SrTa2F12 [P2/m] | r2SCAN+rVV10 | mean atomic volume 16.6 Å³ per atom
Li2Tm2Zn15 [R-3m] | r2SCAN meta-GGA | mean atomic volume 15.3 Å³ per atom